Computed values

Within PET-OMAD-S (machine-learned potential), tetragonal AsB2Bi (space group P-4m2) is found to have a lowest optical phonon at the zone centre (negative if imaginary) of 115.2 cm⁻¹, a mean linear thermal expansion coefficient at 300 K of 4.733 10⁻⁶/K, a thermal expansion coefficient across the c axis at 300 K of 6.680 10⁻⁶/K, a thermal expansion coefficient along the c axis at 300 K of 0.839 10⁻⁶/K, a mean Grüneisen parameter at 300 K of 0.754 and a heat capacity at constant pressure at 300 K of 76.24 J/(mol K).
cubic BaNbO3 was studied in r²SCAN, where its lowest optical phonon at the zone centre (negative if imaginary) equals 137.2 cm⁻¹, its mean linear thermal expansion coefficient at 300 K equals 6.888 10⁻⁶/K, its mean Grüneisen parameter at 300 K equals 1.549, its heat capacity at constant pressure at 300 K equals 103.55 J/(mol K) and its entropy at 298.15 K equals 109.35 J/(mol K).